compound	symmetry	theory	result	observed
Rb<sub>6</sub>HgS<sub>4</sub>	P6<sub>3</sub>mc	r2SCAN+rVV10	spontaneous electric polarisation (P<sub>s</sub>) 2.0 μC/cm2; upper-bound estimate of the polarization reversal barrier E<sub>b</sub> 41.8 meV atom⁻¹; upper bound on the polar well depth 41.8 meV atom⁻¹; intrinsic coercive field E<sub>c</sub> (upper bound) 133 MV/cm; energy of the nonpolar reference structure relative to the polar phase 41.8 meV atom⁻¹	-
ordered Mg<sub>0.5</sub>Zn<sub>0.5</sub>O	Pna2<sub>1</sub>	r2SCAN	spontaneous electric polarisation (P<sub>s</sub>) 80.8 μC/cm2; upper-bound estimate of the polarization reversal barrier E<sub>b</sub> 27.7 meV atom⁻¹; upper bound on the polar well depth 9.2 meV atom⁻¹; intrinsic coercive field E<sub>c</sub> (upper bound) 17.7 MV/cm; energy of the nonpolar reference structure relative to the polar phase 9.2 meV atom⁻¹	-
ferroelectric LiTaO<sub>3</sub>	-	r2SCAN	spontaneous electric polarisation (P<sub>s</sub>) 61.4 μC/cm2; upper-bound estimate of the polarization reversal barrier E<sub>b</sub> 16.7 meV atom⁻¹; upper bound on the polar well depth 16.7 meV atom⁻¹; intrinsic coercive field E<sub>c</sub> (upper bound) 6.4 MV/cm; energy of the nonpolar reference structure relative to the polar phase 16.7 meV atom⁻¹	spontaneous polarisation = 50 μC/cm² (lithium niobate type, maximum value)
MnScF<sub>7</sub>	P2<sub>1</sub>	r2SCAN+U	spontaneous electric polarisation (P<sub>s</sub>) 0.3 μC/cm2; upper-bound estimate of the polarization reversal barrier E<sub>b</sub> 1.7 meV atom⁻¹; upper bound on the polar well depth 1.7 meV atom⁻¹; energy of the nonpolar reference structure relative to the polar phase 1.7 meV atom⁻¹	-
KYMnWO<sub>6</sub>	P2<sub>1</sub>	r2SCAN+U, at 0 K, by one route	spontaneous electric polarisation (P<sub>s</sub>) 26.7 μC/cm2	-
Ba<sub>6</sub>Nb<sub>2</sub>O<sub>11</sub>	P1	r2SCAN	spontaneous electric polarisation (P<sub>s</sub>) 8.3 μC/cm2; upper-bound estimate of the polarization reversal barrier E<sub>b</sub> 28.7 meV atom⁻¹; upper bound on the polar well depth -0.7 meV atom⁻¹; intrinsic coercive field E<sub>c</sub> (upper bound) 127 MV/cm; energy of the nonpolar reference structure relative to the polar phase -0.7 meV atom⁻¹	-
Ca2LaNbO6	R3	r2SCAN	spontaneous electric polarisation (P<sub>s</sub>) 68.3 μC/cm2; upper-bound estimate of the polarization reversal barrier E<sub>b</sub> 47.2 meV atom⁻¹; upper bound on the polar well depth 30.1 meV atom⁻¹; intrinsic coercive field E<sub>c</sub> (upper bound) 27.1 MV/cm; energy of the nonpolar reference structure relative to the polar phase 30.1 meV atom⁻¹	-
HgBr<sub>2</sub>	P-3m1	r2SCAN+rVV10	spontaneous electric polarisation (P<sub>s</sub>) 0.0 μC/cm2	-
tilasite (CaMg(AsO<sub>4</sub>)F)	-	r2SCAN	spontaneous electric polarisation (P<sub>s</sub>) 0.0 μC/cm2	-
Mg3Al2Se6	R3	r2SCAN+rVV10	spontaneous electric polarisation (P<sub>s</sub>) 53.2 μC/cm2; upper-bound estimate of the polarization reversal barrier E<sub>b</sub> 77.6 meV atom⁻¹; upper bound on the polar well depth 60.8 meV atom⁻¹; intrinsic coercive field E<sub>c</sub> (upper bound) 33.5 MV/cm; energy of the nonpolar reference structure relative to the polar phase 60.8 meV atom⁻¹	-